Simulation summary

When K2LiCoH6 (P-3m1) is calculated with HSE06, the calculated band gap is 4.56 eV.
We ran r2SCAN+rVV10 on CrV2Se2S4 (Pc) (remark: may be too low, without LO-TO splitting) and found that its highest phonon frequency is 420 cm-1.
When FeRh4In3 (P4/mmm) is calculated with r2SCAN, the bulk modulus is 181 GPa.
We ran r2SCAN+U+rVV10 on CsTlFeBr4 (P21/m) and found that its energy above hull is 39 meV/atom, its density is 4.91 g/cm³ and its formation energy with spin-orbit coupling is -1.198 eV/atom.
When an oP10-CrB4(101)/rhombohedral LaCuO2(01-12) junction is calculated with r2SCAN+rVV10 (remark: this method failed a lab check: work of separation), the work of separation is 1.37 J/m².
When Sc8P3Se4 (C2/m) is calculated with r2SCAN, the states at the Fermi level is 0.45 per eV per atom.
We ran HSE06 on schuetteite (mercuric subsulfate) (P3121) and found that its calculated least direct gap is 2.36 eV, its calculated band gap with spin-orbit coupling is 2.11 eV and its calculated least direct gap with spin-orbit coupling is 2.29 eV.
When La5CoIn2 (Pbam) is calculated with r2SCAN, the log moment slope with log volume is 7.75 and the hydrostatic bulk modulus is 38.9 GPa.
When BaMg3TiN4 (Cm) (at 300 K) is calculated with r2SCAN, the lattice thermal conductivity (a) is 6.8 W/(m K), the lattice thermal conductivity (b) is 12 W/(m K) and the lattice thermal conductivity (c) is 6.8 W/(m K).
We ran r2SCAN on Ce(TeO3)2 (P21/c) and found that its shear modulus is 27.0 GPa, its Young's modulus is 67.9 GPa, its Poisson ratio is 0.26, its density is 5.86 g/cm³, its hydrostatic bulk modulus is 43.8 GPa and its universal anisotropy index is 0.58.
We ran r2SCAN+rVV10 shifted to the HSE06 gap on RbTl2SF (P21/m) and found that its calculated onset above band gap is 0.61 eV, its onset of direct absorption at 10 per μm is 2.68 eV, its direct absorption at 589 nm is 0.00 per μm and its efficiency of an ideal solar cell 0.5 μm thick by direct absorption is 8.9 %.
When Cu18Sc17MoO36 (P-3m1) is calculated with r2SCANh, the calculated band gap is 2.71 eV.